Calculated properties

According to r2SCAN+rVV10, LaOSnSr2 (No. 123) has an energy above the ground-state hull of 76 meV per atom, an energy of cohesion of 4.55 eV per atom, a total DOS at the Fermi energy of 0.47 per eV per atom, a γ_bare of 5.50 mJ/(mol K²), a ρ of 5.68 g/cm³ and a SOC-corrected formation energy of -1.662 eV per atom.
At the r²SCAN level, Ag5GaMg6 (No. 65) shows an energy above the ground-state hull of 7 meV per atom, an energy of cohesion of 2.49 eV per atom, a total DOS at the Fermi energy of 0.27 per eV per atom, a γ_bare of 7.4 mJ/(mol K²) and a ρ of 5.78 g/cm³.
At the r²SCAN level, In3Sr2Zn (No. 8) shows an energy above the ground-state hull of 4 meV per atom, an energy of cohesion of 2.58 eV per atom, a total DOS at the Fermi energy of 0.32 per eV per atom, a γ_bare of 4.50 mJ/(mol K²) and a ρ of 5.76 g/cm³.
According to r²SCAN, Ca4AuGa3 (Pmm2) has an energy above the ground-state hull of 24 meV per atom, an energy of cohesion of 3.12 eV per atom, a total DOS at the Fermi energy of 0.61 per eV per atom, a γ_bare of 11.44 mJ/(mol K²), a ρ of 4.55 g/cm³ and a SOC-corrected formation energy of -0.599 eV per atom.
At the r²SCAN level, MoPd3 (No. 59) shows an energy above the ground-state hull of 40 meV per atom, an energy of cohesion of 4.53 eV per atom, a total DOS at the Fermi energy of 0.68 per eV per atom, a γ_bare of 6.36 mJ/(mol K²) and a ρ of 11.63 g/cm³.
At the r²SCAN level, Sc3Ti (No. 44) shows an energy above the ground-state hull of 60 meV per atom, an energy of cohesion of 4.13 eV per atom, a total DOS at the Fermi energy of 0.30 per eV per atom, a γ_bare of 2.80 mJ/(mol K²) and a ρ of 3.29 g/cm³.
According to r²SCAN, Al2C2Nb3Zr (No. 156) has an energy above the ground-state hull of 40 meV per atom, an energy of cohesion of 6.55 eV per atom, a total DOS at the Fermi energy of 0.40 per eV per atom, a γ_bare of 7.52 mJ/(mol K²) and a ρ of 6.13 g/cm³.
According to r2SCAN+U, CrPa(AsO4)2 (Cm) has an energy above the ground-state hull of 252 meV per atom, a total DOS at the Fermi energy of 0.20 per eV per atom, a γ_bare of 5.5 mJ/(mol K²), a ρ of 5.88 g/cm³ and a SOC-corrected formation energy of -2.102 eV per atom.
According to r²SCAN, NiRbS3U (No. 63) has an energy above the ground-state hull of 0.0 meV per atom, an energy of cohesion of 4.77 eV per atom, a total DOS at the Fermi energy of 0.26 per eV per atom, a γ_bare of 3.72 mJ/(mol K²), a ρ of 5.44 g/cm³ and a SOC-corrected formation energy of -1.490 eV per atom.
According to r²SCAN, Cu3O4Sr (No. 123) has an energy above the ground-state hull of 38 meV per atom, an energy of cohesion of 4.42 eV per atom, a total DOS at the Fermi energy of 0.16 per eV per atom, a γ_bare of 2.96 mJ/(mol K²) and a ρ of 5.35 g/cm³.
At the r2SCAN+rVV10 level, RaAsF (Cmcm) shows an energy above the ground-state hull of 0.0 meV per atom, an energy of cohesion of 4.40 eV per atom, a total DOS at the Fermi energy of 0.18 per eV per atom, a γ_bare of 1.29 mJ/(mol K²), a ρ of 7.01 g/cm³ and a SOC-corrected formation energy of -2.528 eV per atom.
At the r²SCAN level, Co3Si5Tm2 (No. 15) shows an energy above the ground-state hull of 0.0 meV per atom, a total DOS at the Fermi energy of 0.37 per eV per atom, a γ_bare of 8.7 mJ/(mol K²), a ρ of 7.63 g/cm³ and a total magnetization excluding 4f moments of 0.63 μB per formula unit.
According to r²SCAN, GeMgP (No. 166) has an energy above the ground-state hull of 96 meV per atom, an energy of cohesion of 3.37 eV per atom, a total DOS at the Fermi energy of 0.04 per eV per atom, a γ_bare of 0.30 mJ/(mol K²) and a ρ of 3.14 g/cm³.
At the r²SCAN level, Zr3IrPt2Al3 (P-62m) shows an energy above the ground-state hull of 0.0 meV per atom, an energy of cohesion of 6.26 eV per atom, a total DOS at the Fermi energy of 0.59 per eV per atom, a γ_bare of 12.42 mJ/(mol K²), a ρ of 9.80 g/cm³ and a SOC-corrected formation energy of -1.114 eV per atom.
According to r²SCAN, RbAu2Tl2 (C2/m) has an energy above the ground-state hull of 0.0 meV per atom, an energy of cohesion of 2.57 eV per atom, a total DOS at the Fermi energy of 0.40 per eV per atom, a γ_bare of 4.65 mJ/(mol K²), a ρ of 9.89 g/cm³ and a SOC-corrected formation energy of -0.206 eV per atom.
According to r²SCAN, AgAl2Ga6 (No. 187) has an energy above the ground-state hull of 124 meV per atom, an energy of cohesion of 2.90 eV per atom, a total DOS at the Fermi energy of 0.40 per eV per atom, a γ_bare of 8.46 mJ/(mol K²) and a ρ of 6.19 g/cm³.
At the r²SCAN level, Au10BiGa2 (No. 2) shows an energy above the ground-state hull of 75 meV per atom, an energy of cohesion of 3.24 eV per atom, a total DOS at the Fermi energy of 0.31 per eV per atom, a γ_bare of 9.5 mJ/(mol K²), a ρ of 15.42 g/cm³ and a SOC-corrected formation energy of 0.009 eV per atom.
At the r²SCAN level, CaMg2Sn3 (Cmmm) shows an energy above the ground-state hull of 104 meV per atom, an energy of cohesion of 2.85 eV per atom, a total DOS at the Fermi energy of 0.37 per eV per atom, a γ_bare of 5.28 mJ/(mol K²), a ρ of 4.99 g/cm³ and a SOC-corrected formation energy of -0.299 eV per atom.
At the r²SCAN level, Si3V12W (No. 47) shows an energy above the ground-state hull of 22 meV per atom, an energy of cohesion of 5.25 eV per atom, a total DOS at the Fermi energy of 0.93 per eV per atom, a γ_bare of 35.2 mJ/(mol K²), a ρ of 6.96 g/cm³ and a SOC-corrected formation energy of -0.377 eV per atom.
At the r²SCAN level, GeRh3V2 (No. 65) shows an energy above the ground-state hull of 62 meV per atom, an energy of cohesion of 5.38 eV per atom, a total DOS at the Fermi energy of 0.45 per eV per atom, a γ_bare of 6.36 mJ/(mol K²) and a ρ of 9.78 g/cm³.
At the r²SCAN level, Ga5Ir6Mn (No. 71) shows an energy above the ground-state hull of 0.0 meV per atom, an energy of cohesion of 5.49 eV per atom, a total DOS at the Fermi energy of 0.16 per eV per atom, a γ_bare of 4.6 mJ/(mol K²), a ρ of 15.55 g/cm³ and a SOC-corrected formation energy of -0.452 eV per atom.
According to r²SCAN, BaMgSr3 (No. 12) has an energy above the ground-state hull of 40 meV per atom, an energy of cohesion of 1.83 eV per atom, a total DOS at the Fermi energy of 0.95 per eV per atom, a γ_bare of 11.15 mJ/(mol K²) and a ρ of 2.78 g/cm³.
At the r2SCAN+rVV10 level, CCl4ILa4 (No. 12) shows an energy above the ground-state hull of 35 meV per atom, an energy of cohesion of 5.06 eV per atom, a total DOS at the Fermi energy of 0.33 per eV per atom, a γ_bare of 7.9 mJ/(mol K²), a ρ of 4.61 g/cm³ and a SOC-corrected formation energy of -1.920 eV per atom.
According to r²SCAN, LaNi2Y (No. 26) has an energy above the ground-state hull of 21 meV per atom, an energy of cohesion of 4.64 eV per atom, a total DOS at the Fermi energy of 0.66 per eV per atom, a γ_bare of 6.20 mJ/(mol K²) and a ρ of 6.75 g/cm³.